- TlScIn₂Cl₆ [R3̄]: r2SCAN+rVV10 mean net atomic charge of Tl from Bader analysis 0.75 e, mean net atomic charge of Sc from Bader analysis 2.00 e, mean net atomic charge of In from Bader analysis 0.81 e, mean net atomic charge of Cl from Bader analysis -0.73 e
- Ti₂CrIr₂PdAl₂ [P4̄m2]: DFT-r2SCAN EFG tensor eigenvalue Vzz for Al -0.52 ×10²¹ V/m², η of the EFG at Al 0.77, size of the Al NMR quadrupolar coupling CQ 1.85 MHz, maximum aluminum nuclear quadrupole resonance (NQR) frequency 0.508 MHz
- ordered Mg₀.₂₅Cd₀.₅Hg₀.₂₅Te [Pm]: PET-OMat-S (machine-learned potential) lowest ω_opt(Γ) (< 0 if imaginary) 20.64 cm^-1
- SrAu₃Ga₃ [Pmmn]: DFT-r2SCAN density of states at the Fermi level 0.34 per eV per atom
- C14H8N2S2 [P21/c]: r2SCAN+rVV10 shifted to the HSE06 gap direct optical absorption onset E_onset at 1 μm⁻¹ 2.88 eV, calculated excess of the optical onset over the energy gap 0.01 eV, direct optical absorption onset E_onset at 10 μm⁻¹ 3.02 eV, α_dir(589 nm) 0.00 per μm, maximum theoretical PV efficiency for a 0.5-micrometer-thick absorber (direct absorption only) 6.0 %
- CsScSe₂ [Immm], pressurized to 8 GPa: DFT-r2SCAN median photon energy hν for optical transitions 5.552 eV
- rhombohedral LaAlO₃, T = 600 K: DFT-r2SCAN κ_lat 5.4 W/(m K), kL (no isotope scattering) 5.4 W/(m K), κ_lat (grain size 100 nm) 5.1 W/(m K), phonon thermal diffusivity 1.6 mm²/s, CV 3.50 MJ/(m³ K), anharmonic linewidth/frequency (heat-capacity-weighted, %) 4.6
- HfRh2Pt8 [C2/m]: DFT-r2SCAN magnetic polarization J 0.15 T, spin polarization at the Fermi level -1 %
- Ga4Sb3As [P-43m], at 600 K: r2SCAN+rVV10 ω at 50% κph accumulation 41 cm^-1, ω at 90% κph accumulation 94 cm^-1
- LaMg₃Zn₃ [P6₃/m]: DFT-r2SCAN reflectivity (450 nm) 72 %, reflectivity (550 nm) 71 %, reflectivity (633 nm) 72 %, reflectivity (650 nm) 72 %
- Ba₆Pt₃Ag [P2₁/m]: DFT-r2SCAN EFG tensor eigenvalue Vzz for Ag -2.24 ×10²¹ V/m², η of the EFG at Ag 0.23
- Ni15RhZn4 [P4/mmm]: DFT-r2SCAN EFG tensor eigenvalue Vzz for Rh -1.25 ×10²¹ V/m², η of the EFG at Rh 0.00
- HP1-SiS₂: r2SCAN+rVV10 calculated band gap 3.58 eV
- K3NaU2Te6 [C2/m]: r2SCAN+rVV10 mean net atomic charge of K from Bader analysis 0.79 e, mean net atomic charge of Na from Bader analysis 0.85 e, mean net atomic charge of U from Bader analysis 1.79 e, mean net atomic charge of Te from Bader analysis -1.13 e
- Mn(NO3)2 [Pa-3]: r2SCAN+rVV10 calculated band gap 2.43 eV
- thortveitite-type Y₂Si₂O₇, Ag(Y), 25% Ag doping: DD-RSH-CAM calculated largest energy gap near the Fermi level 3.667 eV, calculated HOMO-LUMO gap 3.559 eV, total magnetic moment per cell 2 Bohr magnetons, max. atomic spin moment ms 0.979 Bohr magnetons